Calculated properties

[r²SCAN+rVV10] Al(100) [Fm-3m] on a ZnO(10-10) [P6_3mc] substrate (remark: this method failed a lab check: work of separation): work of separation = 1.88 J/m²